First-principles data

At the TPSS level, GaAlNP (R3m) shows a unit cell volume (hexagonal axes, Z = 3) of 189.0 Å³.

According to PBEsol, Ge1 O4 Sn1 (Cmmm) has a unit cell volume of 134.8 Å³ and a number of atoms in the cell of 12.

According to r²SCAN, Al3 La2 Mg1 (R-3m) has a unit cell volume (hexagonal axes, Z = 3) of 423.2 Å³.

At the rev-vdW-DF2 level, F40 Sb7 Ta1 (P-1) shows a unit cell volume (Z = 1) of 707.5 Å³ and a volume per atom of 14.74 Å³.

According to PBEsol, N4 Sc1 Ti3 (R-3m) has a unit cell volume (hexagonal axes, 24 atoms) of 232.3 Å³.

At the r²SCAN level, Au2 Cs1 Cu1 Te2 (Cccm) shows a unit cell volume of 732.5 Å³, a number of formula units Z of 4 and a volume per atom of 30.52 Å³.

At the r²SCAN level, Lu1 O2 Rb1 (P6₃/mmc) shows a unit cell volume of 129.6 Å³ and a number of formula units Z of 2.

At the PET-OMat-S (machine-learned potential) level, Ga1 Ir2 Ti1 (Fm-3m) shows a unit cell volume of 235.6 Å³, a number of atoms in the cell of 16 and a volume per atom of 14.73 Å³.

According to LDA, antifluorite Mg₂Pb has a unit cell volume (Z = 4) of 305.6 Å³.

According to r²SCAN, Cd1 Pb2 S4 Sn1 (Cmmm) has a unit cell volume of 394.8 Å³ and a number of formula units Z of 2.

According to r²SCAN+rVV10, Br9 Cu3 Tl5 (Cm) has a unit cell volume (34 atoms) of 993.8 Å³.

According to r²SCAN, Ba1 La2 Mg1 O5 (Immm) has a unit cell volume of 279.3 Å³, a number of formula units Z of 2 and a volume per atom of 15.52 Å³.

According to r²SCAN, Gd2 O5 Zr1 (Cmcm) has a unit cell volume of 517.4 Å³, a number of formula units Z of 4 and a volume per atom of 16.17 Å³.

At the PET-OMat-S (machine-learned potential) level, Ag2 Ge1 Hg1 S2 Te2 (Fmm2) shows a unit cell volume of 912.2 Å³, a number of atoms in the cell of 32 and a volume per atom of 28.51 Å³.

According to PET-MAD-S 1.6 (machine-learned potential), pyrite-type MgO₂ has a unit cell volume (12 atoms) of 113.3 Å³.

At the r²SCAN level, La1 Mn3 Ni3 (P6₃/mmc) shows a unit cell volume (Z = 4) of 434.3 Å³.

At the r²SCAN level, MnTiO₃-I shows a unit cell volume (hexagonal axes, 30 atoms) of 323.4 Å³.

At the WC level, Al2 Bi2 Ca1 (R-3m) shows a unit cell volume (hexagonal axes) of 454.5 Å³ and a number of formula units Z of 3.

At the PET-OMat-S (machine-learned potential) level, KF (Fm-3m) shows a unit cell volume (8 atoms) of 159.3 Å³.

According to EAM (force field), Co5Ti (Amm2) has a unit cell volume (Z = 2) of 145.1 Å³.

According to r²SCAN+D3(BJ)+SOC, Cl6 Nb2 Zn1 (C2/m) has a unit cell volume of 370.6 Å³ and a number of atoms in the cell of 18.

According to r²SCAN+D3(BJ), S2 Sc3 Te1 (P-3m1) has a unit cell volume (Z = 2) of 267.9 Å³.

According to PW91, Hf1 N2 Zr1 (R-3m) has a unit cell volume (hexagonal axes) of 144.0 Å³ and a number of formula units Z of 3.

At the r²SCAN level, Al6 Ba1 Sr1 (Amm2) shows a unit cell volume of 401.4 Å³ and a number of formula units Z of 2.

At the PBEsol level, Ni3 Pt2 Ru3 (P4mm) shows a unit cell volume (8 atoms) of 101.6 Å³.

According to r²SCAN, Au2 Ba1 O4 (I4₁/a) has a unit cell volume of 430.1 Å³ and a number of atoms in the cell of 28.

According to r²SCAN, As1 Ga3 P1 Sb1 (P3m1) has a unit cell volume (24 atoms) of 572.7 Å³.

At the r²SCAN level, Sr1 Zn12 (I4/mmm) shows a unit cell volume of 412.6 Å³ and a number of formula units Z of 2.

At the r²SCAN level, Ni1 Pt1 Zn2 (Pmmm) shows a unit cell volume (Z = 1) of 51.68 Å³.

According to r²SCAN+rVV10, Cs2 F1 O3 Ta1 (P1) has a unit cell volume (14 atoms) of 256.2 Å³ and a volume per atom of 18.30 Å³.

According to r²SCAN+rVV10, wurtzite HgSe (P63mc) has a unit cell volume of 116.1 Å³ and a number of atoms in the cell of 4.

At the LDA level, Ga1 N1 (Fmm2) shows a unit cell volume of 102.9 Å³ and a number of atoms in the cell of 8.